Simulation summary

chalcopyrite magnesium silicon phosphide / DFT (r2SCAN) / unit cell volume (Z = 4) 333.8 Å³ / volume per atom 20.86 Å³
La-Pd compound LaPd in Pnma / DFT (r2SCAN) / unit cell volume 204.2 Å³ / number of atoms in the cell 8
cesium hexachlorocerate(IV) (Cs2CeCl6) in P-3m1 / r2SCAN+rVV10 / unit cell volume (Z = 1) 285.3 Å³ / volume per atom 31.70 Å³
C10H9FN2O4 in P-1 / r2SCAN+rVV10 / unit cell volume 455.5 Å³ / number of atoms in the cell 52
Ag2HgSiSeTe3 in Cm / PET-OMat-S (machine-learned potential) / unit cell volume (Z = 2) 495.4 Å³
zirconium monosilicide (ZrSi) in Fm-3m / PW91 / unit cell volume (8 atoms) 158.1 Å³
Rb3TaS2Se2 in Fmm2 / LAK / unit cell volume (Z = 4) 1119 Å³
InBrI2 in P-1 / DFT (LDA) / unit cell volume 312.8 Å³ / number of atoms in the cell 8
GeSi2O6 in C2 / DFT (r2SCAN) / unit cell volume (Z = 2) 233.1 Å³ / volume per atom 12.95 Å³
Ba2CuGe2O7 in P-421m / hybrid DFT (HSE06) / unit cell volume (24 atoms) 394.1 Å³
tantalum rhodium silicide Ta2RhSi2 in P4/mbm / r2SCAN+D3(BJ)-ATM / unit cell volume (10 atoms) 146.3 Å³ / volume per atom 14.63 Å³
Li-Cu compound LiCu2 in P6/mmm / DFT (LDA) / unit cell volume (3 atoms) 35.27 Å³
CrSiS3 in R-3 / r2SCAN+rVV10 / unit cell volume (hexagonal axes) 565.5 Å³ / number of formula units Z 6
Ag-Cu-Al compound Ag2CuAl2 in Immm / EAM (force field) (remark: doubtful: it relaxed to a cell whose proportions differ from the given one's by over 8%) / unit cell volume (Z = 2) 159.1 Å³ / volume per atom 15.91 Å³
LiGd3SiS7 in P63 / DFT (r2SCAN) / unit cell volume (Z = 2) 489.1 Å³ / volume per atom 20.38 Å³
Mg-La-Co compound MgLa2Co2 in Immm / r2SCAN+rVV10 / unit cell volume (Z = 2) 216.5 Å³